Calculated properties

Crystal  Space group  System  Theory  Remark  Result
tetragonal PdAgKF6  I-4  -  DFT (r2SCAN)  -  total magnetic moment per atom 0.00 μ_B/atom
orthorhombic VYbO3  Pnma  -  r2SCAN+U  -  total magnetic moment per atom 0.20 μ_B/atom
V3S2  R32  -  DFT (LDA)  -  electronic density of states near the Fermi level (within about 0.2 eV) 1.122 states/eV per atom
KMgFeTe3  Cmcm  -  DFT (r2SCAN)  -  largest atomic magnetic moment 3.50 Bohr magnetons; μ_0M 0.00 T; E(lowest non-FM order) − E(FM) -230 meV per magnetic atom
rhombohedral WV2LiO6  R3  -  DFT (r2SCAN)  -  largest atomic magnetic moment 1.68 Bohr magnetons; μ_0M 0.00 T
tetragonal ordered Hf0.75Zr0.25O2  I-42m  -  PBEsol+U  -  calculated smallest direct gap 4.480 eV
Sn7C  P-43m  -  PET-MAD-S 1.6 (machine-learned potential)  -  mean atomic volume 29.5 Å³/atom
rhombohedral AlBP2  R3m  uniaxial [0001] strain of +1.6%, laterally clamped  PET-MAD-S 1.6 (machine-learned potential)  without LO-TO splitting  maximum zone-center phonon frequency (no LO-TO splitting) 690 cm⁻¹
rhombohedral HfNaSeS  R-3m  -  r2SCAN+rVV10  -  mean atomic volume 20.4 Å³/atom
orthorhombic RbGe3As3  Pnma  -  r2SCAN+rVV10  -  total magnetic moment per atom 0.00 μ_B/atom
tetragonal PtLaGe  I41md  -  DFT (r2SCAN)  -  shear modulus 33 GPa; tensile modulus 90 GPa
NaBa2ReO6  Fm-3m  -  DFT-PBE  -  density 6.55 g/cm^3; energy relative to competing phases -74 meV/atom; energy of cohesion 5.46 eV atom⁻¹